[PET-OMAD-S (machine-learned potential)] Al3Cu (space group Pm-3n): unit cell volume (Z = 2) = 120.2 Å³
[MACE-MPA-0 (machine-learned potential)] CoPtCu (space group I4mm): volume of the unit cell (Z = 2) = 78.69 Å³
[PET-OMat-S (machine-learned potential)] GaBiSn2Se2S3 (space group Cm): volume of the unit cell = 497.3 Å³, number of formula units Z = 2, volume per atom = 27.63 Å³
[r2SCAN meta-GGA] HgCdC4N4Se2S2 (space group C2): cell volume = 610.1 Å³, number of atoms in the cell = 28, volume per atom = 21.79 Å³
[r2SCAN meta-GGA] VSrBa2O4N (space group P21/c): cell volume = 598.0 Å³, number of formula units Z = 4
[GFN1-xTB (tight binding)] Ge5C3 (space group P-43m): cell volume (Z = 1) = 122.5 Å³, volume per atom = 15.31 Å³
[DFT (PBEsol)] ZnYGaSe2Te2 (space group C2): conventional cell volume = 394.2 Å³, number of atoms in the cell = 14, volume per atom = 28.16 Å³
[r2SCAN meta-GGA] WSn8Pt7S8 (space group P1): unit-cell volume (Z = 1) = 473.3 Å³
[rMS-RPBEl] RhSrP (space group P-6m2): unit cell volume = 65.78 Å³, number of formula units Z = 1
[GFN1-xTB (tight binding)] Al2AsP (space group P-4m2): conventional cell volume (4 atoms) = 85.74 Å³
[SG4] Mg4CdSTe4 (space group Imm2): unit cell volume = 621.4 Å³, number of formula units Z = 2
[DFT (PBE)] Pb4In3MgNa8 (space group P-6m2): cell volume V = 485.5 Å³, number of formula units Z = 1